Simulation summary

When the barium platinum germanide BaPt2Ge2 in Cmcm, no. 63 is calculated with r²SCAN, the volume of the conventional unit cell is 463.0 Å³ and the number of formula units Z is 4.
We ran r2SCAN+U on Mg4La3Sb5O21 in C2, no. 5 and found that its cell volume V is 1668 Å³ and its number of formula units Z is 4.
We ran r2SCAN+rVV10 on KOH·3H2O in Amm2, no. 38 and found that its unit cell volume is 215.8 Å³ and its number of atoms in the cell is 24.
We ran PET-OMAD-S (machine-learned potential) on In2BiP in P-4m2 and found that its volume of the unit cell is 124.4 Å³ and its number of atoms in the cell is 4.
We ran r2SCAN+rVV10 on the Mg-Mn-Co-Pt compound MgMnCoPt in F-43m, no. 216 and found that its unit cell volume (16 atoms) is 223.7 Å³.
We ran optB86b-vdW on SiNCl in Pca21 and found that its volume of the unit cell (Z = 4) is 211.8 Å³ and its volume per atom is 17.65 Å³.
We ran r2SCAN+rVV10 on the calcium arsenide CaAs4 in P41212, no. 92 and found that its cell volume (20 atoms) is 536.2 Å³ and its volume per atom is 26.81 Å³.
We ran r²SCAN on CmH2 in Fm-3m and found that its unit-cell volume is 153.1 Å³ and its number of atoms in the cell is 12.
We ran r2SCAN+rVV10 on lithium tetrasilicate in Ccc2, no. 37 and found that its cell volume V is 725.4 Å³ and its number of atoms in the cell is 60.
We ran r²SCAN on the Fe-Sn-Al compound Fe7SnAl4 in P-3m1, no. 164 (remark: doubtful) and found that its unit cell volume (12 atoms) is 157.7 Å³ and its volume per atom is 13.14 Å³.
We ran SevenNet-0 (machine-learned potential) on the zirconium titanium molybdenum nitride Zr4TiMoN6 in P3m1, no. 156 and found that its cell volume is 138.0 Å³, its number of atoms in the cell is 12 and its volume per atom is 11.50 Å³.
We ran r2SCAN+rVV10 on SiGe in Imm2 and found that its conventional cell volume is 254.3 Å³, its number of atoms in the cell is 12 and its volume per atom is 21.19 Å³.
When PrClF2 in P21/m is calculated with r2SCAN+rVV10, the cell volume is 142.6 Å³ and the number of atoms in the cell is 8.
We ran r2SCAN+U on the manganese protactinium molybdenum oxide MnPa2MoO8 in I-4m2, no. 119 and found that its cell volume (24 atoms) is 284.4 Å³.
We ran PBEsol on ordered ZnSiS1.5Te1.5 in C2/m, no. 12 and found that its cell volume is 433.0 Å³ and its number of atoms in the cell is 20.
We ran r2SCAN+rVV10 on phase II phosphorus pentachloride and found that its unit cell volume (24 atoms) is 615.8 Å³ and its volume per atom is 25.66 Å³.
When GeB2O5 in C2, no. 5 is calculated with r²SCAN, the unit cell volume (32 atoms) is 320.0 Å³.
We ran PBE+U on the potassium silver cobalt oxide K2Ag4Co2O5 in P21/c, no. 14 and found that its unit cell volume is 461.5 Å³, its number of formula units Z is 2 and its volume per atom is 17.75 Å³.
We ran PET-OMat-S (machine-learned potential) on MoWGe2Si2 in Amm2, no. 38 and found that its unit cell volume is 173.8 Å³ and its number of formula units Z is 2.
When the calcium lanthanum nickel silicide CaLa3Ni2Si2 in P1, no. 1 is calculated with r²SCAN, the unit cell volume (Z = 2) is 381.5 Å³.
When TaAgSb2Te6 in Cm, no. 8 is calculated with r2SCAN+rVV10, the unit-cell volume (60 atoms) is 1782 Å³.
When the titanium palladium silicide TiPdSi2 in Pmn21, no. 31 is calculated with PET-OMAD-S (machine-learned potential), the cell volume V (Z = 2) is 112.6 Å³.
We ran MACE-MPA-0 (machine-learned potential) on the lithium iron oxide Li2FeO2 in Immm, no. 71 (remark: doubtful: it relaxed to a cell whose proportions differ from the given one's by over 8%) and found that its volume of the unit cell (Z = 2) is 108.6 Å³.
We ran r²SCAN on Ti4CdAg in Pmmn and found that its cell volume (Z = 2) is 211.3 Å³.
We ran r2SCAN+D3(BJ) on CFN in Pmmn, no. 59 and found that its volume of the unit cell is 101.9 Å³ and its number of formula units Z is 2.
When ordered Ag2Al0.75Ga0.25 in Cm, no. 8 is calculated with r²SCAN, the unit cell volume is 397.4 Å³ and the number of atoms in the cell is 24.
We ran HSE06 on Al3CuP2Se2 in P-4m2, no. 115 and found that its cell volume is 169.5 Å³ and its number of formula units Z is 1.
When the Mg-Ir-Cu-Sn compound Mg4IrCuSn2 in P-6m2, no. 187 is calculated with PET-OMAD-S (machine-learned potential), the unit cell volume is 152.3 Å³, the number of formula units Z is 1 and the volume per atom is 19.04 Å³.
We ran PBE on the barium lead zirconium oxide BaPbZr2O6 in I-42m, no. 121 and found that its cell volume (20 atoms) is 295.6 Å³ and its volume per atom is 14.78 Å³.
When the Pd-Ti-In compound Pd2TiIn in Fm-3m, no. 225 is calculated with AM05, the unit cell volume (16 atoms) is 256.6 Å³.
We ran r²SCAN on Cu2NiIn in P4/mmm and found that its cell volume V is 53.40 Å³ and its number of atoms in the cell is 4.
When α-copper gallium oxide is calculated with r²SCAN, the cell volume (hexagonal axes, 12 atoms) is 130.6 Å³.